Computed values

- ZnCaO₂ in Pmmn: PBEsol unit cell volume (Z = 2) 92.67 Å³
- Cu₂BaAs₄ in I4/mmm: r2SCAN+rVV10 unit cell volume (14 atoms) 311.8 Å³
- Th₂N₂Se in I4/mmm: LDA unit cell volume 194.9 Å³, number of atoms in the cell 10, volume per atom 19.49 Å³
- Ir: PBEsol+SOC unit cell volume (4 atoms) 56.47 Å³
- B1 RbCl: PBE unit cell volume 297.8 Å³, number of atoms in the cell 8
- MoTiSiGe in Pmm2: LDA unit cell volume 117.9 Å³, number of atoms in the cell 8
- BePrSi in P6₃/mmc: PBE unit cell volume (6 atoms) 117.5 Å³
- 2H-WTe2 in P63/mmc: vdW-DF2 unit cell volume 177.4 Å³, number of atoms in the cell 6
- ordered AlP₀.₅Sb₀.₅ in P4̄m2: PBEsol+D3(BJ) unit cell volume 95.31 Å³, number of atoms in the cell 4
- RhPt₅Zr₄Y₂ in I4/mmm: HSE06 unit cell volume 469.7 Å³, number of atoms in the cell 24
- InSnSe3 in P-31m: LDA unit cell volume (10 atoms) 266.0 Å³
- Mg2LaBiO6 in R3: HSEsol unit cell volume (hexagonal axes) 368.2 Å³, number of atoms in the cell 30, volume per atom 12.27 Å³
- C24H12F6 in P-1: rVV10 unit cell volume 853.7 Å³, number of atoms in the cell 84, volume per atom 10.16 Å³
- YLi₃Cl₆ in P3̄1m: r2SCAN unit cell volume (10 atoms) 228.9 Å³, volume per atom 22.89 Å³
- ordered Sn₀.₅Ge₀.₅Bi₂Te₄ in C2/m: rev-vdW-DF2 unit cell volume 931.0 Å³, number of atoms in the cell 28
- AuBaF₆ in C2/m: r2SCAN+rVV10 unit cell volume (16 atoms) 237.9 Å³